DFT results

Calculations on strontium magnesium rhodium germanide (Sr2MgRh4Ge3) (space group P-4m2) with r2SCAN yield a formation energy of -0.74 eV/atom.

With AM05, we obtain for yttrium vanadium selenide (YVSe4) (space group I4_1/a) a formation energy of -0.95 eV/atom.

Calculations on Rh2GaSi (space group P4/mmm) with r2SCAN yield a formation energy of -0.70 eV/atom.

Calculations on intermetallic Zr3CuGa3 (space group C2/m) with r2SCAN yield a formation energy of -0.62 eV/atom.